First-principles data

DFT (r2SCAN) predicts that Ag3SbS2TeSe (space group P1) has an average distance between Te and its 4 nearest neighbours of 2.792 Å.